Computed values

AlAs<sub>3</sub>B<sub>2</sub> (R32, No. 155) was studied in PBE, where its cell volume (hexagonal axes) equals 744.2 Å³, its number of atoms in the cell equals 36 and its volume per atom equals 20.67 Å³.
Within BEEF-vdW, Au<sub>3</sub>BrCl<sub>2</sub>Te<sub>6</sub> (P1, No. 1) is found to have a unit cell volume of 376.7 Å³ and a number of atoms in the cell of 12.
NbO<sub>8</sub>Ta<sub>2</sub>W (P-1, No. 2) was studied in r2SCAN, where its cell volume (12 atoms) equals 138.8 Å³.
Cl<sub>6</sub>Fe<sub>2</sub>Ni (P2<sub>1</sub>, No. 4) was studied in r2SCAN+U+rVV10, where its cell volume V equals 1513 Å³ and its number of atoms in the cell equals 72.
Within r2SCAN, AgBiO<sub>8</sub>Se<sub>2</sub> (I-4, No. 82) is found to have a cell volume of 307.9 Å³ and a number of formula units Z of 2.
NaScCuAgCl6 (R3) was studied in r2SCAN+rVV10, where its conventional cell volume (hexagonal axes, Z = 3) equals 677.2 Å³.
CoF<sub>3</sub> (R-3c, No. 167) was studied in HSE06, where its unit cell volume (hexagonal axes, Z = 6) equals 311.8 Å³.
Al<sub>5</sub>In<sub>2</sub>P<sub>7</sub> (R3m, No. 160) was studied in PBEsol, where its cell volume V (hexagonal axes) equals 915.0 Å³ and its number of formula units Z equals 3.